{"compound": "NaH3Se2O6", "space_group": "P21/c", "method": "rVV10", "formation enthalpy [eV/atom]": -1.10, "observed": "formation enthalpy -1316.6 kJ/mol, or -1.1372 eV/atom (single crystal, 298.15 K, solution/reaction calorimetry)"}
{"compound": "Co-Ru-Al compound CoRuAl", "space_group": "I4mm", "method": "RPA@PBEsol", "remark": "doubtful: it includes the strain energy of another functional's geometry", "formation enthalpy [eV/atom]": -0.25}
{"compound": "tungsten violet oxide (W18O49)", "space_group": "P2/m", "method": "BEEF-vdW, with its ensemble's spread", "formation enthalpy [eV/atom]": -2.12, "observed": "formation enthalpy -13800 kJ/mol (monoclinic)"}
{"compound": "stannite Ag2CdGeSe4", "method": "r2SCAN+rVV10", "formation enthalpy [eV/atom]": -0.34}